Computed values

TlAsO2 (Cc, #9) / r2SCAN / holes' distance to the next band at their edge: 0.57 eV